First-principles data

α-GaPO4 (P3121) by r²SCAN => in-plane (ab) hole effective mass 17 m₀, effective mass of holes in the c direction 9.7 m₀
C₁₀H₈BrNO₂ (#2) by r²SCAN+rVV10 => valence-band hole effective mass at an angle of 7° to a 1.4 m₀, effective hole mass 14° away from the [111] direction 1.8 m₀, effective hole mass 10° away from the [011̄] direction 3.0 m₀
LiAlAs₂O₇ (#5) by r²SCAN => hole effective mass along b 1.7 m₀, m_h* (4° from c) 5.4 m₀, m* of holes at 4° from the normal to (100) 6.7 m₀
CuMg2WO6 (P1) by r²SCAN => m_h* (20° from b*) 0.79 m₀, valence-band hole effective mass at an angle of 8° to a 2.8 m₀
Tl₂BaMo₂O₈ (#166) by r²SCAN => in-plane (ab) hole effective mass 1.1 m₀, effective mass of holes in the c direction 1.9 m₀
Li₂InSbBr₆ (#148) by r²SCAN+rVV10 => in-plane (ab) hole effective mass 0.46 m₀, effective mass of holes in the c direction 0.43 m₀
C₂₈H₂₈Cl₂Sn₂ (#2) by r²SCAN+rVV10 => effective hole mass 25° away from the [111] direction 2.3 m₀, effective hole mass 8° away from the [111̄] direction 5.1 m₀, valence-band hole effective mass at an angle of 24° to a 7.3 m₀
CsBaCoF6 (Imma) by r²SCAN+U => effective mass of holes in the c direction 14 m₀, hole effective mass along b 17 m₀, hole mass along the a-axis 30 m₀
KSrInCl₆ (#163) by r²SCAN+rVV10 => in-plane (ab) hole effective mass 21 m₀, effective mass of holes in the c direction 3.7 m₀
Nb₂Pd₃S₈ (#55) by r²SCAN => effective mass of holes in the c direction 1.1 m₀, hole mass along the a-axis 1.1 m₀, hole effective mass along b 1.9 m₀
Ba₆ZnCo₅Si₆O₂₄ (#1) by r²SCAN+U => effective hole mass 17° away from the [111̄] direction 37 m₀
C13H15N3O2S (P-1) by r²SCAN+rVV10 => valence-band hole effective mass at an angle of 2° to a 6.8 m₀, m_h* (4° from b*) 12 m₀, m_h* (4° from c) 35 m₀
C₁₈H₁₄MnN₈O₄ (#2) by r²SCAN+rVV10 => effective hole mass 15° away from the [11̄0] direction 42 m₀
Fr4ZnP2 (R-3m) by r²SCAN+rVV10 => in-plane (ab) hole effective mass 1.1 m₀, effective mass of holes in the c direction 1.2 m₀
K₄Cu₃(HAsO₄)₂(AsO₄)₂ (#14) by r²SCAN => effective hole mass 5° away from the [101̄] direction 29 m₀, effective hole mass 7° away from the [101] direction 38 m₀, hole effective mass along b 49 m₀
C₁₂H₈P₈ (#2) by r²SCAN+rVV10 => valence-band hole effective mass at an angle of 8° to a 1.7 m₀, m_h* (7° from c*) 3.9 m₀, m_h* (5° from b*) 10 m₀
Fr₃H₂F (#71) by r²SCAN+rVV10 => hole effective mass along b 0.60 m₀, hole mass along the a-axis 1.4 m₀, effective mass of holes in the c direction 5.5 m₀
HgAsP (P1) by r²SCAN => effective hole mass 15° away from the [110] direction 0.29 m₀, effective hole mass 17° away from the [11̄0] direction 0.63 m₀, m_h* (10° from c*) 0.79 m₀
CaBeO₂ (#152) by r²SCAN => in-plane (ab) hole effective mass 5.0 m₀, effective mass of holes in the c direction 1.9 m₀
Ba₂As₆O₁₁ (#1) by r²SCAN => m_h* (13° from b) 3.3 m₀, m* of holes at 18° from the normal to (100) 4.9 m₀, m_h* (15° from c*) 19 m₀
hafnium tetrachloride (#15) by r²SCAN+rVV10 => valence-band hole effective mass at an angle of 4° to a 1.6 m₀, hole effective mass along b 1.9 m₀, m_h* (4° from c*) 11 m₀
BaCa2Ti2O7 (I4/mmm) by r²SCAN => in-plane (ab) hole effective mass 1.8 m₀, effective mass of holes in the c direction 1.7 m₀
Tl₂ZnNiF₆ (#123) by r²SCAN+U => in-plane (ab) hole effective mass 2.0 m₀, effective mass of holes in the c direction 1.9 m₀
CsBa₂IO₆ (#148) by r²SCAN => in-plane (ab) hole effective mass 2.3 m₀, effective mass of holes in the c direction 3.7 m₀